{"compound": "SrMnSbO₆", "space_group": "#149", "method": "r2SCAN+U", "Re εr at 633 nm wavelength": 3.7, "ε″(633 nm)": 0.87}
{"compound": "CaSc₃Zr₂N₆", "space_group": "#12", "method": "r2SCAN", "Re εr at 633 nm wavelength": 5.1, "ε″(633 nm)": 0.56}
{"compound": "Nb₄Rh₅Zn", "space_group": "#123", "method": "r2SCAN", "Re εr at 633 nm wavelength": -1.5, "ε″(633 nm)": 34}
{"compound": "Cr₃Ni", "space_group": "#65", "method": "r2SCAN", "Re εr at 633 nm wavelength": 7.7, "ε″(633 nm)": 29}
{"compound": "BaRuSnP", "space_group": "#129", "method": "r2SCAN+rVV10", "Re εr at 633 nm wavelength": -3.8, "ε″(633 nm)": 12}
{"compound": "YbPo", "space_group": "#225", "method": "r2SCAN+rVV10", "Re εr at 633 nm wavelength": 6.4, "ε″(633 nm)": 2.5}
{"compound": "Zr5Si", "space_group": "Cmmm", "method": "r2SCAN", "Re εr at 633 nm wavelength": -2.3, "ε″(633 nm)": 25}
{"compound": "LaNiPtAl₅", "space_group": "#44", "method": "r2SCAN", "Re εr at 633 nm wavelength": 3.6, "ε″(633 nm)": 22}